DFT results

compound  space group  method  result
tetragonal MoFeRh2  I4/mmm, no. 139  r2SCAN  worst-axis ρ0λ 8.68 ×10⁻¹⁶ Ω m²; spin polarization of the current -13 %
VNi5Ir6  Immm  r2SCAN  worst-axis ρ0λ 10.6 ×10⁻¹⁶ Ω m²; spin polarization of the current -5 %
La13Mg2  P-1  r2SCAN  worst-axis ρ0λ 31.1 ×10⁻¹⁶ Ω m²
orthorhombic Ca2Ir4PtB4  Fmmm, no. 69  r2SCAN  worst-axis ρ0λ 98.9 ×10⁻¹⁶ Ω m²